DFT results

With DFT-PBEsol, we obtain for Ag3Cu5O4 (Cm) a unit-cell volume (24 atoms) of 338.4 Å³. Calculations on Al4Ga2SbAs5 (R3) with DFT-HSE06 yield a unit-cell volume (hexagonal axes) of 861.3 Å³, a number of atoms in the cell of 36 and a volume per atom of 23.92 Å³. With DFT-PBE, we obtain for Re3S2Br2Cl3 (C2/m) a unit-cell volume (40 atoms) of 1614 Å³. Calculations on Nb4N2SnS (P-6m2) with HSE12+SOC yield a unit-cell volume (8 atoms) of 115.7 Å³. Calculations on Li2BiNbO6 (R-3) with DFT-PBE yield a unit-cell volume (hexagonal axes, 30 atoms) of 347.1 Å³. With DFT-r2SCAN, we obtain for Pt2NiPdSi2 (P-4m2) a unit-cell volume (Z = 1) of 81.52 Å³. Calculations on CaCu2Si2 (Fmmm) with DFT (LDA) yield a unit-cell volume of 304.6 Å³ and a number of formula units Z of 4. Calculations on Mg3HfMn2N6 (C2/m) with SevenNet-l3i5 (machine-learned potential) (remark: not the ground state) yield a unit-cell volume (24 atoms) of 240.0 Å³. With PET-OMAD-S (machine-learned potential), we obtain for Cu2HgSnS4 (I-42m) a unit-cell volume of 333.0 Å³, a number of atoms in the cell of 16 and a volume per atom of 20.81 Å³. Calculations on ordered Na0.5Li0.5LaO2 (I-4m2) with DFT-r2SCAN yield a unit-cell volume of 258.9 Å³, a number of atoms in the cell of 16 and a volume per atom of 16.18 Å³. Calculations on C7H10AgN3O3 (P-1) with r2SCAN+rVV10 yield a unit-cell volume of 425.8 Å³ and a number of atoms in the cell of 48. With DFT-PBEsol, we obtain for ordered Mg0.5Cd0.25Zn0.25S (P4/mmm) a unit-cell volume (8 atoms) of 141.8 Å³. With DFT-PBEsol, we obtain for Cu4Ag (C2/m) a unit-cell volume (Z = 2) of 124.6 Å³ and a volume per atom of 12.46 Å³. Calculations on YPdZnAl (F-43m) with DFT-PBE yield a unit-cell volume (Z = 4) of 292.7 Å³. Calculations on SmAgO3 (Pm-3m) with PET-OMat-S (machine-learned potential) yield a unit-cell volume (Z = 1) of 66.61 Å³. Calculations on C16H10ZnN4O2 (P-1) with r2SCAN+D3(BJ) yield a unit-cell volume (Z = 1) of 321.2 Å³ and a volume per atom of 9.734 Å³. Calculations on Ni7Zn3 (C2/m) with DFT-PBEsol yield a unit-cell volume of 220.0 Å³, a number of formula units Z of 2 and a volume per atom of 11.00 Å³. Calculations on Mg2Si5As8 (P-42m) with DFT-r2SCAN yield a unit-cell volume of 338.6 Å³ and a number of formula units Z of 1. With DFT-r2SCAN, we obtain for Cs2NbF4 (I4/mmm) a unit-cell volume (Z = 2) of 279.7 Å³ and a volume per atom of 19.98 Å³. Calculations on Ga3AlAs4 (R3m) with SG4 yield a unit-cell volume (hexagonal axes) of 543.3 Å³ and a number of formula units Z of 3. With DFT (LDA), we obtain for Ir3Si (I4/mcm) a unit-cell volume of 214.1 Å³ and a number of atoms in the cell of 16. Calculations on MnOsAl (P4/nmm) with DFT-PBEsol yield a unit-cell volume of 74.70 Å³ and a number of atoms in the cell of 6. Calculations on zinc-blende Si0.5Ge0.5 with GFN1-xTB (tight binding) yield a unit-cell volume of 185.1 Å³ and a number of atoms in the cell of 8. Calculations on HfSn2S6 (C2/m) with r2SCAN+D3(BJ) yield a unit-cell volume (Z = 2) of 411.9 Å³.